Calculated properties

According to rev-vdW-DF2, mercury(II) telluride (F-43m) has a formation energy from the elements of -0.08 eV per atom. Measurements on it find a formation enthalpy of -32.2 kJ/mol (cubic, 298 K).
According to r2SCAN+rVV10, Cs8O3Br2 (C2/m) has a Bader volume averaged over Cs sites of 39.9 Å^3, a Bader volume averaged over O sites of 19.7 Å^3 and a Bader volume averaged over Br sites of 48.2 Å^3.
At the r2SCAN+rVV10 level, RbAgTiCl6 (P312) shows a volume per atom of 29.4 A^3/atom.
According to r2SCAN, K2Hf(AsO4)2 (P-3) has an electron occupation of the 4p subshell per arsenic atom of 1.2, an occupied As 4p band center relative to the valence band maximum of -4.19 eV, an electron occupation of the 2p subshell per oxygen atom of 5.0 and an occupied O 2p band center relative to the valence band maximum of -1.80 eV.
According to PBEsol, the (010) surface of TiTaO4 (Pmc21) has a WF of 4.08 eV.
At the r2SCAN level, La2CeNiPt2Sn3 (Amm2) shows an EFG V_zz (La) of -4.46 ×10²¹ V/m², a lanthanum electric field gradient (EFG) asymmetry parameter of 0.65, a magnitude of C_Q(La) of 22.2 MHz, a highest-frequency La NQR line of 4.55 MHz, an EFG V_zz (Ni) of 2.64 ×10²¹ V/m² and a nickel electric field gradient (EFG) asymmetry parameter of 0.06.
According to r2SCAN, the Ba-Au-Ga-Sn compound Ba2Au4Ga3Sn (P-4m2) has a density of states at the Fermi level of 0.56 per eV per atom.
At the r2SCAN level, the Y-Pd-Pt compound YPd3Pt2 (R-3m) shows a volume per atom of 16.4 A^3/atom.
At the r2SCAN level, Ni2Rh4Zn (C2/m) shows a Drude plasma frequency of 3.15 eV, an rms band velocity at the Fermi level of 2.29 ×10⁵ m/s, a ρλ of 13.1 ×10⁻¹⁶ Ω m², a lowest Drude plasma frequency of 2.77 eV, a largest principal plasma frequency of 3.43 eV and a figure of merit ρλ along the optimal transport axis of 11.5 ×10⁻¹⁶ Ω m².
At the r2SCAN level, BaSi4O9 (P321) (at 300 K) shows a median mean free path of heat carriers of 20 nm, a median group speed of heat-conducting phonon modes of 2.6 km s⁻¹ and a median phonon scattering time for heat-carrying modes of 9.4 ps.
According to r2SCAN, Y2Si9B36C (Cm) has a shear modulus μ of 151 GPa, a Young modulus of 351 GPa, a Poisson's ratio ν of 0.16, a mass per unit volume of 2.85 g/cm3, a bulk modulus (K) of 172 GPa and a universal elastic anisotropy index of 0.15.
At the r2SCAN+rVV10 level, Ia-3 La2O3(110) on P4/nmm LaOF(100) shows a work of separation per unit area of 1.97 J/m², a shortest interfacial contact distance of 2.38 Å and an interfacial dipole energy of -0.39 eV.